DFT-r2SCAN gives LaPb2 (space group I41/amd) a volume of 31 Å3/atom.
DFT-HSE06 predicts that KPH2 (space group Imm2) has a computed bandgap of 3.0 eV.
PET-MAD-S 1.6 (machine-learned potential) predicts that MAX-phase Nb2GaC has a formation enthalpy of -0.6 eV/atom.
r²SCAN+U gives manganosite (MnO) a computed direct band gap of 2.70 eV.
DD-r²SCANH with spin-orbit coupling gives Sr2CuO2Br (space group R-3m) a difference between the lowest direct and fundamental band gaps (E_dir − Eg) in DD-r2SCANH of 0.06 eV.
DFT-r2SCAN gives TbCuTe2 (space group P3m1) (temperature: 300) a max. principal κL (300 K, BTE, r2SCAN) of 3.71 W m⁻¹ K⁻¹, an isotropic average of the lattice thermal conductivity tensor at room temperature without isotopic disorder (phonon Boltzmann equation, r2SCAN meta-GGA) of 3.43 W m⁻¹ K⁻¹, a 4-phonon to total scattering rate ratio for heat-carrying modes (phonon BTE, r2SCAN, 300 K) of 10 % and a MFP below which phonons contribute 50% of κ_lat at room temperature (r²SCAN, BTE) of 59.9 nm.
DFT-PBEsol gives GaAlSb2 (space group P-4m2) a VRH shear modulus G of 30.19 GPa, an aggregate Young's modulus Y (VRH) of 76.11 GPa, an elastic tensor component C11 of 98.59 GPa, an elastic tensor component C12 of 21.32 GPa and an elastic tensor component C13 of 38.79 GPa.
DFT-HSE06 gives SrMg4S5 (space group R-3m) a computed bandgap of 3.4 eV.
DFT-r2SCAN gives LaHgBi2 (space group P4/nmm) a mass per unit volume of 10.52 g cm⁻³, an E_hull (compound itself excluded from the hull) of 41 meV per atom and a Fermi-level density of states of 0.61 per eV per atom.
DFT-PBEsol gives HoIn3 (space group Pm-3m) an average linear CTE at room temperature from full quasi-harmonic PBEsol calculations of 19.7 ppm/K, a PBEsol share of the thermal expansion from γ > 0 modes offset by γ < 0 modes at room temperature of 0.0 % and a (∂T/∂P)_S at room temperature from PBEsol of 9.0 K/GPa.
DFT-r2SCAN predicts that CaGeN2 (space group I-42d) has a highest hole effective mass in any crystal direction of 1.98 m_0, a splitting between the top two valence bands at the VBM of 0.71 eV, a smallest vertical gap to the next band up among states near the conduction band edge of 1.14 eV and a smallest energy separation to the next band among states near the valence band maximum of 0.61 eV.
revPBE+D3(BJ) predicts that GeO2 (space group I41/amd) has a total energy with respect to the rutile-type structure of 87.28 meV per atom.